When BaCu2Ge2 in I4/mmm is calculated with r2SCAN, the resistivity times mean free path along worst axis is 14.3 ×10⁻¹⁶ Ω m².

We ran r2SCAN on Rh2AuSn2 in P4/mbm and found that its resistivity times mean free path along worst axis is 19.3 ×10⁻¹⁶ Ω m².

We ran r2SCAN on LaZrZn<sub>4</sub> in #191 and found that its resistivity times mean free path along worst axis is 101 ×10⁻¹⁶ Ω m².

We ran r2SCAN on Ca3Zn2Ge3 in Cmcm and found that its resistivity times mean free path along worst axis is 256 ×10⁻¹⁶ Ω m².